* monoclinic In2Ge2O7: DFT-r2SCAN smallest direct gap of the r2SCAN band structure underlying the model 2.71 eV [lab value: band gap 4.43 eV]